DFT results

[r2SCAN with HSE06's shift] amorphous Nb2O5-SiO2-TiO2 (42.3 mol% SiO2 and 11.7 mol% TiO2, balance Nb2O5) (remark: a learned potential made the glass): computed E_Tauc = 4.207 eV, refractive index at 633 nm = 1.955
[r2SCAN with HSE06's shift] amorphous Si0.57Mg0.43O0.54N0.69 (remark: a learned potential made the glass): computed E_Tauc = 4.464 eV, refractive index at 633 nm = 1.830
[r2SCAN with HSE06's shift] amorphous Y2O3-doped SiO2 (22.7 mol% Y2O3) (remark: a learned potential made the glass): computed E_Tauc = 6.46 eV, refractive index at 633 nm = 1.667
[r2SCAN with HSE06's shift] amorphous Ta2O5-TiO2 (42.9 mol% Ta2O5, balance TiO2) (remark: a learned potential made the glass): computed E_Tauc = 4.28 eV, refractive index at 633 nm = 2.225
[r2SCAN with HSE06's shift] amorphous B2O3-SiO2-Na2O (32.8 mol% B2O3 and 16.4 mol% Na2O, balance SiO2) (remark: a learned potential made the glass): computed E_Tauc = 6.951 eV, refractive index at 633 nm = 1.447
[r2SCAN with HSE06's shift] amorphous Al2O3-SiO2-P2O5-Li2O (36.4 mol% Al2O3, 11.6 mol% P2O5 and 7 mol% Li2O, balance SiO2) (remark: a learned potential made the glass): computed E_Tauc = 6.505 eV, refractive index at 633 nm = 1.564
[r2SCAN with HSE06's shift] amorphous Te56Ge22S11Se11 (remark: a learned potential made the glass; this method failed a lab check: Tauc gap, between like materials): computed E_Tauc = 0.831 eV
[r2SCAN with HSE06's shift] amorphous Hf0.77Al0.23O1.67N0.14 (remark: a learned potential made the glass): computed E_Tauc = 4.604 eV, refractive index at 633 nm = 2.084
[r2SCAN with HSE06's shift] amorphous SiO2-CaO-TiO2 (37 mol% CaO and 8 mol% TiO2, balance SiO2) (remark: a learned potential made the glass): computed E_Tauc = 4.512 eV, refractive index at 633 nm = 1.660
[r2SCAN with HSE06's shift] amorphous Si0.91B0.09O0.21N1.17 (remark: a learned potential made the glass): computed E_Tauc = 4.443 eV, refractive index at 633 nm = 1.955
[r2SCAN with HSE06's shift] amorphous Si36B35Na29 oxide (remark: a learned potential made the glass): computed E_Tauc = 6.58 eV, refractive index at 633 nm = 1.444
[r2SCAN with HSE06's shift] amorphous Si50Al34Y16 oxynitride with 15% N (remark: a learned potential made the glass): computed E_Tauc = 5.63 eV, refractive index at 633 nm = 1.713
[r2SCAN with HSE06's shift] amorphous Si72Al28 oxide (remark: a learned potential made the glass): computed E_Tauc = 6.621 eV, refractive index at 633 nm = 1.507
[r2SCAN with HSE06's shift] amorphous Al0.67Si0.24Zr0.09O0.92N0.5 (remark: a learned potential made the glass): computed E_Tauc = 4.142 eV, refractive index at 633 nm = 1.856
[r2SCAN with HSE06's shift] amorphous Ba37Zr32La31 oxide (remark: a learned potential made the glass): computed E_Tauc = 4.981 eV, refractive index at 633 nm = 2.002